When PdAuBi₄ [I4/mcm] is calculated with r2SCAN+rVV10, the interband ε2 at 3 eV is 19 and the interband ε2 at 5 eV is 6.1.